Calculated properties

Crystal & Space group & Case & Method & Remark & Result \\
\hline
cubic FeZn$_7$ & Fm$\bar{3}$m & - & r2SCAN meta-GGA & - & elastic constant (C11) 137 GPa; elastic constant (C12) 84.0 GPa; elastic constant (C44) 50.8 GPa \\
cubic HfPdGe & F$\bar{4}$3m & (111) face & r2SCAN meta-GGA & - & surface energy 1.89 J/m2 \\
tetragonal CdHg$_3$Te$_4$ & P$\bar{4}$m2 & in the unit cell of MgHg$_3$Te$_4$ & r2SCAN meta-GGA & without LO-TO splitting & highest zone-center phonon 146 cm-1 \\
monoclinic calcium orthotellurate (Ca$_3$TeO$_6$) & P2$_1$/c & neutral calcium-site vacancy (VCa), Wyckoff position 2a at (0, 0, 0), Ca-rich limit & r2SCAN meta-GGA & - & unrelaxed formation energy 11.12 eV \\
Cu$_{39}$Zr$_{33}$Si$_{28}$ glass & - & - & r2SCAN meta-GGA & a learned potential made the glass & density 6.570 g/cm³; formation energy -0.386 eV/atom \\
Ta4NbMo5 & P4/mmm & (101) surface, 9.4 Å film & optB88-vdW & doubtful: it includes the strain energy of another functional's geometry & surface energy 3.36 J/m2 \\
monoclinic Ag$_2$CdSiTeS$_3$ & Cm & osmium atom occupying a silver lattice site (OsAg) & r²SCAN, against HSE06's band edges & - & defect's donor level, below the conduction-band bottom 0.58 eV; defect's acceptor level, above the valence-band top 1.42 eV; defect's deepest level, from the nearer band edge 0.58 eV \\
Sc2In2GaN5 & Immm & (010) surface, 6.8 Å film & optB88-vdW & - & surface ionization energy 4.44 eV \\
NbPd$_3$(112) [I4/mmm]/Cu$_3$Al(001) [Pmmn] & - & - & r²SCAN+rVV10 & - & work of separation 3.64 J/m²; shortest distance across 2.43 Å; contact potential 0.290 eV \\
rhombohedral Rb$_3$K$_3$TeS$_2$Se$_3$ & R3 & uniaxial strain ∥ [1$\bar{1}$00]: +1.5%, transverse dimensions constant & DFT (PBEsol) & - & lowest optical phonon at the zone centre (negative if imaginary) 26.50 cm⁻¹ \\
tetragonal NaAlTe$_2$ & I$\bar{4}$2d & - & r²SCAN+rVV10 & - & volume 33.0 Å³/atom \\
monoclinic GdY$_3$Fe$_4$O$_{12}$ & Pm & - & r²SCAN+U & - & magnetic moment 0.35 μB/atom \\
Ba2NiTeO6 & R-3m & (10-14) surface, ending in half a plane of Ba over O & r²SCAN+U & - & surface energy 1.11 J/m2 \\
orthorhombic Rb$_2$BO$_2$(OH) & Pnma & - & r2SCAN meta-GGA & - & distance to the next valence band 0.00 eV \\
VRuAs & F-43m & - & r²SCAN shifted to the HSE06 gap & - & refractive index at long wavelengths 4.63; electronic permittivity 21.4; refractive index at 589 nm 6.15; onset of direct absorption at 1 per μm 1.93 eV; calculated onset above band gap 0.77 eV; onset of direct absorption at 10 per μm 1.94 eV \\
orthorhombic Ti$_3$CuC & Cmcm & - & r2SCAN meta-GGA & metallic, and in good metals electrons carry most of the heat & bulk over shear modulus 1.91; longitudinal sound speed 7.11 km/s; transverse sound speed 3.95 km/s; mean sound speed 4.40 km/s; Debye temperature 550 K; minimum lattice thermal conductivity 1.5 W/(m K) \\
hexagonal Ti$_6$ZnAs$_2$ & P$\bar{6}$2m & (10$\bar{1}$0) face, 17.8 Å thick film & DFT-LDA & - & density of states within about 0.2 eV of the Fermi level 1.062 states/eV per atom \\
rhombohedral BaTl$_2$MoWO$_8$ & R3m & - & GAM & doubtful: it includes the strain energy of another functional's geometry & formation energy -1.85 eV/atom \\
cubic Fr$_2$ReBr$_6$ & Fm$\bar{3}$m & - & HSE06 hybrid DFT & - & calculated least direct gap 2.87 eV \\
rhombohedral Mn$_3$VSb$_2$(PO$_4$)$_6$ & R3 & - & r²SCAN+U & - & electrons per atom (filled shells, Sb 5p) 1.3; band centre from the valence band top (filled shells, Sb 5p) -5.49 eV; electrons per atom (filled shells, P 3p) 1.0; band centre from the valence band top (filled shells, P 3p) -6.37 eV; electrons per atom (filled shells, O 2p) 5.0; band centre from the valence band top (filled shells, O 2p) -4.26 eV \\
triclinic Cr$_2$XeF$_{10}$ & P$\bar{1}$ & - & r²SCAN+U+rVV10 & - & electron density of states mass 12 m_e; effective density of conduction states at 300 K 1e+21 per cm³; distance to the next conduction band of its spin 0.02 eV; distance to the conduction bottom of the other spin 0.77 eV; hole density of states mass 19 m_e; effective density of valence states at 300 K 2.1e+21 per cm³ \\
amorphous La2Hf2O7 & - & F on O's site & HSE06 hybrid DFT & this method missed its lab check; a learned potential made the glass; only 2 of 6 sites gave a value & standard deviation over sites of the vertical level above valence band (charge 0 to +1) 0.25 eV \\
orthorhombic ZnGaAlO$_4$ & Imma & - & HSE06 hybrid DFT & - & calculated least direct gap 5.16 eV \\
monoclinic SrVO(PO$_4$) & C2/c & - & r²SCAN+U & - & electron mass (along c) 1.4 m_e \\